First-principles data

(10-10)-oriented SnFe3Hf2 surface [P6_3/mmc, #194], 4.4 Å film
functional: DFT-PBEsol
D(E) averaged from about 0.2 eV below to about 0.2 eV above EF: 0.891 states/eV per atom
degree of spin polarisation around EF: -37.93 %
maximum local spin moment: 2.296 μB

CuTi2Zr [P4/mmm, #123]
functional: DFT-PBEsol
D(E) averaged from about 0.2 eV below to about 0.2 eV above EF: 0.993 states/eV per atom
mean magnitude of the group velocity on the Fermi surface: 2.126 10⁵ m/s
G_Hill: 46.04 GPa
VRH Young's modulus: 122.5 GPa
elastic stiffness coefficient c11: 188.9 GPa
elastic stiffness coefficient c12: 64.29 GPa

Cu3CoTi4 [I4mm, #107], +1.6% biaxial strain in the (001) plane, other dimensions held
functional: DFT-PBEsol
D(E) averaged from about 0.2 eV below to about 0.2 eV above EF: 0.902 states/eV per atom
E_strain: 6.900 meV atom⁻¹
direction-averaged in-plane stress σip (positive for tension): 4.862 GPa

Cu3W [P6_3/mmc, #194], on the lattice of WIr3
functional: r2SCAN+SOC
D(E) averaged from about 0.2 eV below to about 0.2 eV above EF: 0.792 states/eV per atom

GaRuSr2 [R3m, #160]
functional: DFT (LDA)
D(E) averaged from about 0.2 eV below to about 0.2 eV above EF: 0.833 states/eV per atom
mean magnitude of the group velocity on the Fermi surface: 3.409 10⁵ m/s

Pt3SrSi2 [P6/mmm, #191]
functional: DFT-PBEsol
remark: doubtful
D(E) averaged from about 0.2 eV below to about 0.2 eV above EF: 0.529 states/eV per atom

niobium arsenide [P4/nmm, #129]
functional: MS1
D(E) averaged from about 0.2 eV below to about 0.2 eV above EF: 0.391 states/eV per atom
mean magnitude of the group velocity on the Fermi surface: 4.021 10⁵ m/s

(110)-oriented PdIr4Nb5 surface [P4/mmm, #123], 6.0 Å film
functional: DFT (LDA)
D(E) averaged from about 0.2 eV below to about 0.2 eV above EF: 0.965 states/eV per atom

SrZn2GaSi [I4mm], +0.8% uniaxial strain along [100]
functional: DFT-PBEsol
D(E) averaged from about 0.2 eV below to about 0.2 eV above EF: 0.243 states/eV per atom
E_strain: 0.362 meV atom⁻¹
tension-positive uniaxial stress: 0.825 GPa

Sc2AsSb [R-3m, #166], +1.5% biaxial strain in the (10-10) plane
functional: hybrid DFT (HSE06)
D(E) averaged from about 0.2 eV below to about 0.2 eV above EF: 0.119 states/eV per atom

Ti3C2 [P-3m1], on the lattice of Zr3C2
functional: DFT-PBEsol
remark: doubtful: a control may not isolate what it is meant to, or may not be quite as described
D(E) averaged from about 0.2 eV below to about 0.2 eV above EF: 0.664 states/eV per atom
isotropically averaged Drude plasma energy: 2.749 eV
basal-plane Drude plasma energy ħω_p: 3.049 eV
intraband plasma frequency ωp (E ∥ c): 2.022 eV
ρ0λ averaged over transport directions: 19.44 10⁻¹⁶ Ω m²
ab-plane ρ × λ: 15.61 10⁻¹⁶ Ω m²

CuCoP [F-43m, #216], on the lattice of CoCuAs
functional: DFT (LDA)
D(E) averaged from about 0.2 eV below to about 0.2 eV above EF: 0.887 states/eV per atom
mean magnitude of the group velocity on the Fermi surface: 4.184 10⁵ m/s
maximum local spin moment: 0.000 μB

TaIrPdNi [I-4m2]
functional: DFT (LDA)
D(E) averaged from about 0.2 eV below to about 0.2 eV above EF: 0.681 states/eV per atom
mean magnitude of the group velocity on the Fermi surface: 3.235 10⁵ m/s

Nb2BP [P6_3/mmc, #194]
functional: DFT (LDA)
D(E) averaged from about 0.2 eV below to about 0.2 eV above EF: 0.284 states/eV per atom

Ga2Se2Te [R-3m], on the lattice of Sb2Se2Te
functional: MGGAC
D(E) averaged from about 0.2 eV below to about 0.2 eV above EF: 0.353 states/eV per atom

RuMoP [P-62m, #189]
functional: DFT (r2SCAN)
remark: doubtful: the average over energy may be far from the value at the Fermi level itself, and can even change the other way
D(E) averaged from about 0.2 eV below to about 0.2 eV above EF: 0.915 states/eV per atom